DFT results

r2SCAN with HSE06 band edges predicts that InAs(110) with a PdCu overlayer (remark: this method failed its lab check) has an electron barrier of -0.40 eV and a hole barrier of 0.65 eV.
r2SCAN+rVV10 with HSE06 band edges gives Fm-3m Rh(100) on F-43m ZnTe(100) (remark: this method failed a lab check: a barrier's change between two metals on one substrate) an electron barrier of 1.79 eV and a hole barrier of 0.24 eV.
r2SCAN with hybrid band edges predicts that amorphous Si0.9B0.1O0.78N0.78 on top of 4H-SiC (remark: a learned potential made the glass; this method failed a lab check: barrier for electrons) has an electron barrier of 2.012 eV.
r2SCAN with HSE06 band edges predicts that 4H-SiC(0001) with a Ni4B3 overlayer (remark: this method failed its lab check) has an electron barrier of 1.54 eV and a hole barrier of 1.60 eV.
r2SCAN+rVV10 with HSE06 band edges predicts that Pmmn Ag3Sn(100) on P6/mmm Li3N(11-20) (remark: this method failed a lab check: a barrier's change between two metals on one substrate) has an electron barrier of 0.57 eV and a hole barrier of 1.44 eV.
r2SCAN+rVV10 with HSE06 band edges gives Au(111) [Fm-3m] on a Ca2SiO4(010) [Pnma] substrate (remark: this method failed a lab check: a barrier's change between two metals on one substrate) an electron barrier of 3.37 eV and a hole barrier of 2.56 eV.
r2SCAN+rVV10 with HSE06 band edges predicts that MgAg(110) [Pm-3m] on a PbF2(110) [Fm-3m] substrate (remark: this method failed a lab check: a barrier's change between two metals on one substrate) has an electron barrier of 1.32 eV and a hole barrier of 4.11 eV.
r2SCAN+rVV10 with HSE06 band edges gives Sr3SnO(100) [Pm-3m] on a CsF(100) [Fm-3m] substrate, coincidence cell 2 (remark: this method failed a lab check: a barrier's change between two metals on one substrate) an electron barrier of 1.60 eV and a hole barrier of 5.75 eV.
r2SCAN+rVV10 with HSE06 band edges predicts that Ta2N(10-10) [P-31m] on a 4H SiC(11-20) substrate (remark: this method failed a lab check: a barrier's change between two metals on one substrate) has an electron barrier of 1.57 eV and a hole barrier of 1.57 eV.
r2SCAN with HSE06 band edges gives β-Ga2O3(001) with a Ta2Ni overlayer (remark: this method failed its lab check) an electron barrier of -0.05 eV and a hole barrier of 4.24 eV.
r2SCAN with HSE06 band edges gives α-Ga2O3(0001) with a VNi2 overlayer (remark: this method failed its lab check) an electron barrier of 0.39 eV and a hole barrier of 4.24 eV.
r2SCAN with HSE06 band edges gives Si(110) with a SrSi overlayer an electron barrier of 0.449 eV and a hole barrier of 0.670 eV.